orthorhombic Al2GeO5(0 1 0) surface (Cmcm, #63), terminated by 2 O over 2 Al by DFT-r2SCAN => outer atoms move out from slab middle (O) 0.09 Å